DFT results

formula & space group & functional & result \\
\hline
trigonal Al$_2$TeO$_6$ & No. 162 & r2SCAN meta-GGA & magnetic moment 0.0 μ_B/atom \\
monoclinic TaMoO$_5$ & No. 15 & r2SCAN+U & Mo magnetic moment 0.54 μB \\
monoclinic PaI$_3$Cl & No. 12 & r2SCAN+rVV10 & magnetic moment 0.0 μ_B/atom \\
triclinic Ca$_5$Cr$_3$O$_{13}$ & No. 1 & HSE06 hybrid DFT & max abs(m) in Cr atomic spheres 0.77 μB \\
Mg4Mn4SnSi2Ge & I4mm & r2SCAN meta-GGA & volume per atom 18 Å^3/atom \\
monoclinic Pd$_2$AlGe & No. 11 & r2SCAN meta-GGA & rigidity modulus 50.8 GPa; elastic modulus 136 GPa \\
monoclinic Pu(OH)$_2$Cl & No. 11 & r2SCAN+U & mean net atomic charge of Pu from Bader analysis 2.20 e; mean net atomic charge of O from Bader analysis -1.29 e; mean net atomic charge of H from Bader analysis 0.58 e; mean net atomic charge of Cl from Bader analysis -0.77 e \\
trigonal Ti$_2$MoSe$_2$Te$_4$ & No. 156 & rVV10 & volume per atom 26 Å^3/atom \\